DFT results

With DFT-PBEsol, we obtain for Ga<sub>3</sub>Al<sub>2</sub>AsSb<sub>4</sub> (Imm2) (-0.75% uniaxial strain along [010]) a volume per atom of 27.4 Å3/atom.